Task: estimate the PET-OMAD-S (machine-learned potential) result for ordered Ba0.5Sr0.5Te (P4/mmm).
Answer: mean lattice thermal conductivity at 300 K 4.901 W/(m K), lattice thermal conductivity across the c axis at 300 K 5.177 W/(m K), lattice thermal conductivity along the c axis at 300 K 4.350 W/(m K) and mean lattice thermal conductivity at 300 K with a single isotope of each element 4.977 W/(m K)

Q: What does r2SCAN give for CuScS2 (C2/m)?
A: The elastic constant (C44) is 37.4 GPa, the elastic constant (C55) is 37.9 GPa, the elastic constant (C66) is 42.6 GPa, the elastic constant (C15) is 8.1 GPa, the elastic constant (C25) is -4.1 GPa and the elastic constant (C35) is -5.3 GPa.